First-principles data

MnNiAs [Pnma] by r²SCAN -> G 39.9 GPa, modulus of elasticity 108 GPa, transverse contraction ratio 0.36, D_calc 7.53 g/cm^3, modulus of hydrostatic compression 124 GPa, elastic anisotropy (universal index) 0.56
ordered Sr0.25Ca0.75O [Pm-3m, no. 221] by r²SCAN -> G 74 GPa, modulus of elasticity 182 GPa